{"formula": "Ti2Ru3Ga", "sg": "P4/mmm", "case": "ruthenium-99 Mössbauer spectra", "xc": "r2SCAN", "mean isomer shift against Ru metal [mm/s]": -0.19}